DFT results

r2SCAN meta-GGA run on Th4Ge3N2 (space group No. 12) finished: ⟨V_Bader⟩(Th) = 23.8 Å³, ⟨V_Bader⟩(Ge) = 31.4 Å³, ⟨V_Bader⟩(N) = 13.9 Å³
r2SCAN meta-GGA run on V5Mo4Mn (space group No. 123) finished: ⟨V_Bader⟩(V) = 11.0 Å³, ⟨V_Bader⟩(Mo) = 17.9 Å³, ⟨V_Bader⟩(Mn) = 15.1 Å³
r2SCAN+rVV10 run on Rb2BeBr4 (space group P21/m) finished: ⟨V_Bader⟩(Rb) = 28.4 Å³, ⟨V_Bader⟩(Be) = 2.1 Å³, ⟨V_Bader⟩(Br) = 40.9 Å³
r2SCAN+rVV10 run on LiPb2GaCl6 (space group No. 146) finished: ⟨V_Bader⟩(Li) = 3.8 Å³, ⟨V_Bader⟩(Pb) = 24.8 Å³, ⟨V_Bader⟩(Ga) = 22.8 Å³, ⟨V_Bader⟩(Cl) = 33.0 Å³
r2SCAN meta-GGA run on YRhBC (space group No. 129) finished: ⟨V_Bader⟩(Y) = 13.6 Å³, ⟨V_Bader⟩(Rh) = 16.2 Å³, ⟨V_Bader⟩(B) = 5.7 Å³, ⟨V_Bader⟩(C) = 17.4 Å³
r2SCAN meta-GGA run on Y5ScN6 (space group No. 12) finished: ⟨V_Bader⟩(Y) = 12.8 Å³, ⟨V_Bader⟩(Sc) = 9.6 Å³, ⟨V_Bader⟩(N) = 16.0 Å³
r2SCAN meta-GGA run on Sr8PdAu2 (space group C2/m) finished: ⟨V_Bader⟩(Sr) = 34.2 Å³, ⟨V_Bader⟩(Pd) = 62.3 Å³, ⟨V_Bader⟩(Au) = 64.3 Å³
r2SCAN+rVV10 run on TlIn5I6 (space group No. 12) finished: ⟨V_Bader⟩(Tl) = 33.5 Å³, ⟨V_Bader⟩(In) = 32.1 Å³, ⟨V_Bader⟩(I) = 49.5 Å³
r2SCAN+rVV10 run on CaCuCrTe3 (space group P21/m) finished: ⟨V_Bader⟩(Ca) = 14.6 Å³, ⟨V_Bader⟩(Cu) = 14.4 Å³, ⟨V_Bader⟩(Cr) = 12.3 Å³, ⟨V_Bader⟩(Te) = 36.2 Å³
r2SCAN meta-GGA run on RbTlMo2O8 (space group P-3m1) finished: ⟨V_Bader⟩(Rb) = 26.3 Å³, ⟨V_Bader⟩(Tl) = 15.3 Å³, ⟨V_Bader⟩(Mo) = 11.6 Å³, ⟨V_Bader⟩(O) = 19.2 Å³
r2SCAN meta-GGA run on MgHf2Zn6 (space group P6/mmm) finished: ⟨V_Bader⟩(Mg) = 6.4 Å³, ⟨V_Bader⟩(Hf) = 15.7 Å³, ⟨V_Bader⟩(Zn) = 18.5 Å³
r2SCAN meta-GGA run on Ni8SiP2 (space group Immm) finished: ⟨V_Bader⟩(Ni) = 10.2 Å³, ⟨V_Bader⟩(Si) = 10.6 Å³, ⟨V_Bader⟩(P) = 12.5 Å³
r2SCAN meta-GGA run on Au7Al3 (space group No. 186) finished: ⟨V_Bader⟩(Au) = 22.5 Å³, ⟨V_Bader⟩(Al) = 6.5 Å³
r2SCAN+rVV10 run on Rb2Hg3Se4 (space group No. 72) finished: ⟨V_Bader⟩(Rb) = 28.5 Å³, ⟨V_Bader⟩(Hg) = 26.2 Å³, ⟨V_Bader⟩(Se) = 34.2 Å³
r2SCAN+rVV10 run on Tl5SbSe6 (space group No. 12) finished: ⟨V_Bader⟩(Tl) = 26.1 Å³, ⟨V_Bader⟩(Sb) = 22.4 Å³, ⟨V_Bader⟩(Se) = 29.6 Å³
r2SCAN meta-GGA run on HfRhPdCu (space group No. 47) finished: ⟨V_Bader⟩(Hf) = 12.2 Å³, ⟨V_Bader⟩(Rh) = 17.6 Å³, ⟨V_Bader⟩(Pd) = 17.2 Å³, ⟨V_Bader⟩(Cu) = 12.5 Å³